RbCuScSe$_{3}$ (Cmcm, #63)
functional: r2SCAN+rVV10
convex hull distance ΔE$_{hull}$: 16 meV per atom
cohesive energy per atom: 4.18 eV/atom
total DOS at the Fermi energy: 0.60 per eV per atom
unenhanced Sommerfeld coefficient γ: 8.46 mJ/(mol K²)
ρ$_{calc}$: 4.79 g/cm³

Y5Zn2Te (I4/mcm)
functional: DFT-r2SCAN
convex hull distance ΔE$_{hull}$: 21 meV per atom
cohesive energy per atom: 3.81 eV/atom
total DOS at the Fermi energy: 0.64 per eV per atom
unenhanced Sommerfeld coefficient γ: 12.08 mJ/(mol K²)
ρ$_{calc}$: 5.53 g/cm³
E$_{form}$ (SOC): -0.581 eV/atom

Th7Co3 (P63mc)
functional: DFT-r2SCAN
convex hull distance ΔE$_{hull}$: 0.0 meV per atom
cohesive energy per atom: 5.72 eV/atom
total DOS at the Fermi energy: 1.11 per eV per atom
unenhanced Sommerfeld coefficient γ: 26.3 mJ/(mol K²)
ρ$_{calc}$: 11.84 g/cm³
E$_{form}$ (SOC): -0.156 eV/atom

Zr$_{2}$MnNi$_{2}$ (Immm, #71)
functional: DFT-r2SCAN
convex hull distance ΔE$_{hull}$: 32 meV per atom
cohesive energy per atom: 5.13 eV/atom
total DOS at the Fermi energy: 0.87 per eV per atom
unenhanced Sommerfeld coefficient γ: 10.20 mJ/(mol K²)
ρ$_{calc}$: 7.30 g/cm³

ZrRh$_{2}$ (C2/m, #12)
functional: DFT-r2SCAN
convex hull distance ΔE$_{hull}$: 49 meV per atom
cohesive energy per atom: 6.30 eV/atom
total DOS at the Fermi energy: 0.74 per eV per atom
unenhanced Sommerfeld coefficient γ: 5.25 mJ/(mol K²)
ρ$_{calc}$: 10.25 g/cm³

TiPd2 (Immm)
functional: DFT-r2SCAN
convex hull distance ΔE$_{hull}$: 0.0 meV per atom
cohesive energy per atom: 4.94 eV/atom
total DOS at the Fermi energy: 0.46 per eV per atom
unenhanced Sommerfeld coefficient γ: 3.24 mJ/(mol K²)
ρ$_{calc}$: 9.51 g/cm³

SrAgGa$_{6}$ (P4/mmm, #123)
functional: DFT-r2SCAN
convex hull distance ΔE$_{hull}$: 9 meV per atom
cohesive energy per atom: 3.00 eV/atom
total DOS at the Fermi energy: 0.26 per eV per atom
unenhanced Sommerfeld coefficient γ: 4.88 mJ/(mol K²)
ρ$_{calc}$: 6.29 g/cm³

Zr$_{4}$C$_{3}$N (R-3m, #166)
functional: DFT-r2SCAN
convex hull distance ΔE$_{hull}$: 7 meV per atom
cohesive energy per atom: 7.58 eV/atom
total DOS at the Fermi energy: 0.14 per eV per atom
unenhanced Sommerfeld coefficient γ: 2.64 mJ/(mol K²)
ρ$_{calc}$: 6.70 g/cm³

ScPtZn$_{4}$ (P6/mmm, #191)
functional: DFT-r2SCAN
convex hull distance ΔE$_{hull}$: 47 meV per atom
cohesive energy per atom: 3.10 eV/atom
total DOS at the Fermi energy: 0.40 per eV per atom
unenhanced Sommerfeld coefficient γ: 5.70 mJ/(mol K²)
ρ$_{calc}$: 9.14 g/cm³
E$_{form}$ (SOC): -0.490 eV/atom

HfTaCu$_{2}$Ge$_{4}$ (P4mm, #99)
functional: DFT-r2SCAN
convex hull distance ΔE$_{hull}$: 3 meV per atom
cohesive energy per atom: 5.00 eV/atom
total DOS at the Fermi energy: 0.17 per eV per atom
unenhanced Sommerfeld coefficient γ: 3.20 mJ/(mol K²)
ρ$_{calc}$: 10.37 g/cm³
E$_{form}$ (SOC): -0.293 eV/atom

LaPdGe (P-6m2, #187)
functional: DFT-r2SCAN
convex hull distance ΔE$_{hull}$: 24 meV per atom
cohesive energy per atom: 4.97 eV/atom
total DOS at the Fermi energy: 0.38 per eV per atom
unenhanced Sommerfeld coefficient γ: 2.64 mJ/(mol K²)
ρ$_{calc}$: 7.78 g/cm³

Y4Rh7Bi6 (Im-3m)
functional: DFT-r2SCAN
convex hull distance ΔE$_{hull}$: 6 meV per atom
cohesive energy per atom: 4.66 eV/atom
total DOS at the Fermi energy: 0.47 per eV per atom
unenhanced Sommerfeld coefficient γ: 18.7 mJ/(mol K²)
ρ$_{calc}$: 10.86 g/cm³
E$_{form}$ (SOC): -0.598 eV/atom